Simulation summary

MgZn3O4 (R3m) / PBEsol / volume of the conventional unit cell (hexagonal axes): 284.4 Å³ / number of formula units Z: 3
rock salt InN (Fm-3m) / PBEsol / unit-cell volume (8 atoms): 99.98 Å³
Ga4PAs3 (Amm2) / PBEsol / unit cell volume (16 atoms): 351.9 Å³
CdZnS2 (Cm) / r2SCAN / cell volume: 356.3 Å³ / number of formula units Z: 4
Zr2Sn3S6Se4 (P3m1) / r²SCAN+D3(BJ) / cell volume V: 360.4 Å³ / number of formula units Z: 1
Ba3NTe (Imma) / r2SCAN / unit cell volume: 756.8 Å³ / number of atoms in the cell: 20
Cu2SBr2 (Pmmm) / rev-vdW-DF2 / unit cell volume: 125.3 Å³ / number of atoms in the cell: 5 / volume per atom: 25.06 Å³
YLu3B4 (Cm) / HSE06 / unit cell volume: 276.4 Å³ / number of atoms in the cell: 16
FeCr3Te6 (P-31c) / r2SCAN / volume of the unit cell: 502.6 Å³ / number of formula units Z: 2 / volume per atom: 25.13 Å³
NiO (P4_2/mmc) / PBEsol / cell volume V (Z = 2): 38.39 Å³
BiInGa2O6 (R3) / PBEsol / unit cell volume (hexagonal axes, 30 atoms): 366.8 Å³
Sr3Sc4O9 (R3) / r2SCAN / conventional cell volume (hexagonal axes, Z = 3): 657.6 Å³
Hf2TiNbO8 (I-4m2) / MACE-MPA-0 (machine-learned potential) / conventional cell volume: 252.3 Å³ / number of formula units Z: 2 / volume per atom: 10.51 Å³
BaZnAlGe2 (I-4m2) / r2SCAN / cell volume (Z = 2): 229.3 Å³ / volume per atom: 22.93 Å³
Mn2AlB2 MAB phase / SevenNet-l3i5 (machine-learned potential) / unit cell volume: 90.95 Å³ / number of atoms in the cell: 10
C12H10P2Te2 (P1) / MACE-MPA-0+D3(BJ) (machine-learned potential) (remark: doubtful: it relaxed to a cell whose proportions differ from the given one's by over 8%) / unit cell volume: 366.2 Å³ / number of atoms in the cell: 26 / volume per atom: 14.09 Å³
ScTiCo4Ga6 (Amm2) / PBEsol / unit cell volume: 334.7 Å³ / number of formula units Z: 2 / volume per atom: 13.95 Å³
AlB2-type MgB2 / vdW-DF3-opt2 / unit cell volume (Z = 1): 28.66 Å³
vacancy-ordered double perovskite Cs2TeBr6 / PBEsol / unit-cell volume (36 atoms): 1284 Å³
AcBi12Sc11O36 (P1) / r2SCAN / unit cell volume (Z = 1): 838.8 Å³
ternary skutterudite Co2Sn3Se3 / r2SCAN / unit cell volume (hexagonal axes, 96 atoms): 1993 Å³
BaSrCu3O5 (Pm) / SevenNet-l3i5 (machine-learned potential) / cell volume (Z = 1): 145.6 Å³
FeSi-type OsSi / CHGNet 0.3.0 (machine-learned potential) / volume of the unit cell (8 atoms): 108.2 Å³
HfGeO4 (P-42_1m) / PBE / unit cell volume: 135.9 Å³ / number of formula units Z: 2 / volume per atom: 11.33 Å³